According to r²SCAN + spin-orbit coupling, V2MoCr (Imm2) has a MAE per unit volume of 0.077 MJ/m³ and a magnetic anisotropy energy (MAE) of 0.013 meV per magnetic atom.

At the r²SCAN+rVV10 level, Ba2CdAs2 (Ibam) shows a mass density of 5.52 g/cm3, a formation energy with respect to competing phases of 36 meV/atom and an E_coh of 3.51 eV atom⁻¹.

According to revPBE, bertrandite Be4Si2O9H2 has a shear modulus (isotropic average) of 71.4 GPa, a polycrystalline elastic modulus E of 164 GPa, a ν (polycrystalline) of 0.147, a single-crystal elastic constant C11 of 224 GPa, a single-crystal elastic constant C12 of 21.9 GPa and a single-crystal elastic constant C13 of 28.8 GPa.

According to DFT-r2SCAN, the ZrP2S6(101) surface (P4_2/m) (terminated by 2 S, with S beneath, from the bulk band edges) has an E_vac − E_CBM of 4.51 eV.

According to DFT-r2SCAN, Sn3GaIn (P2_1/m) has an imaginary part of the interband dielectric function at 3 eV of 10 and an imaginary part of the interband dielectric function at 5 eV of 2.6.

At the DFT-r2SCAN level, Sn2CuPd6 (P4_2/mnm) (remark: metallic, and in good metals electrons carry most of the heat) shows a Pugh ratio (K/G) of 4.02, a longitudinal speed of sound of 4.44 km/s, a transverse sound velocity of 1.92 km/s, a mean sound speed of 2.17 km/s, a ΘD of 258 K and a κ_min of 0.74 W m-1 K-1.

According to r²SCAN+rVV10, Na2CaCu2Si2Se6 (C2) has an average volume per atom of 23.4 Å^3/atom.

According to DFT-r2SCAN, MgYCu2 (P63/mmc) has an average volume per atom of 18.5 Å^3/atom.

According to DFT-HSE06, the γ-B(010) surface (terminated by B (out of 3 B), with 2 B (out of 3 B), 2 B, 2 B, 2 B, 2 B, 3 B, 3 B and 2 B beneath, from the bulk band edges) has an E_vac − E_CBM of 4.13 eV.

At the r²SCAN+U level, calcite-type NiCO3 shows a Pugh ratio (K/G) of 1.88, a longitudinal speed of sound of 7.54 km/s, a transverse sound velocity of 4.20 km/s, a mean sound speed of 4.68 km/s, a ΘD of 670 K and a κ_min of 2.0 W m-1 K-1.

According to DD-r²SCANH, PbSnBa2O6 (C2/m) (+1% uniaxial strain parallel to [100]) has a calculated energy gap of 1.86 eV.

At the DFT-r2SCAN level, CrCu4Se4 (I-42m) (at a temperature of 300 K) shows a median mean free path (MFP) of heat-conducting phonons of 90 nm, a median group velocity of heat-carrying phonons of 2.1 km/s and a median heat-carrier lifetime of 33 ps.